{"compound": "Pb2MnNpS5", "space_group": "Cmc21", "method": "DFT (r2SCAN)", "field gradient Vzz (Mn) [×10²¹ V/m²]": 4.58, "field gradient's asymmetry (Mn)": 0.65, "quadrupole coupling size (Mn) [MHz]": 36.5, "highest NQR line (Mn) [MHz]": 10.2}
{"compound": "Ba2FeSbO6", "space_group": "Fm-3m", "method": "r2SCAN+U", "field gradient Vzz (Sb) [×10²¹ V/m²]": 0.065, "field gradient's asymmetry (Sb)": 0.00, "quadrupole coupling size (Sb) [MHz]": 0.857, "highest NQR line (Sb) [MHz]": 0.257, "field gradient Vzz (O) [×10²¹ V/m²]": 10.9, "field gradient's asymmetry (O)": 0.00}
{"compound": "Sr2CuAuAl4", "space_group": "Amm2", "method": "DFT (r2SCAN)", "field gradient Vzz (Cu) [×10²¹ V/m²]": -1.17, "quadrupole coupling size (Cu) [MHz]": 6.23, "highest NQR line (Cu) [MHz]": 3.16}
{"compound": "Y3NiGa2", "space_group": "Pnma", "method": "DFT (r2SCAN)", "field gradient Vzz (Ni) [×10²¹ V/m²]": 7.68, "field gradient's asymmetry (Ni)": 0.27, "quadrupole coupling size (Ni) [MHz]": 30.1, "highest NQR line (Ni) [MHz]": 15.2}